Calculated properties

We ran DFT-r2SCAN on CaMn2Bi2 (space group P-3m1) (remark: not the ground state) and found that its total magnetic moment is 9.85 μB per formula unit. We ran DFT-PBE on MoNiSi (space group F-43m) (remark: another spin order may be lower) and found that its total magnetic moment is 1.58 μB per formula unit. We ran DFT-PBEsol on Ta3MnIr4 (space group Cmmm) (remark: another spin order may be lower) and found that its total magnetic moment is 1.03 μB per formula unit. When Ba2ThAs2 (space group P-3m1) is calculated with DFT-PBEsol, the total magnetic moment is 0.00 μB per formula unit. We ran DFT-r2SCAN on Ti4BC3 (space group Pm-3m) and found that its total magnetic moment is 0.00 μB per formula unit. When K3O(NO3) (space group R3m) is calculated with r²SCAN+rVV10, the total magnetic moment is 0.00 μB per formula unit. We ran DFT-r2SCAN on CsIrO4 (space group I41/amd) and found that its total magnetic moment is 0.00 μB per formula unit. When IrCo6 (space group Cmcm) is calculated with DFT-PBEsol (remark: another spin order may be lower), the total magnetic moment is 10.35 μB per formula unit. We ran DFT-r2SCAN on CdMnCr4Se8 (space group F-43m) and found that its total magnetic moment is 17.00 μB per formula unit. We ran DFT-r2SCAN on CaPtOF2 (space group P-3m1) and found that its total magnetic moment is 0.00 μB per formula unit. When CaIr2O6 (space group P-31m) is calculated with rSCAN (remark: other calculations of this phase find no net moment), the total magnetic moment is 4.00 μB per formula unit. We ran PBEsol+SOC on YCo2Zn (space group R3m) (remark: another spin order may be lower) and found that its total magnetic moment is 2.1 μB per formula unit.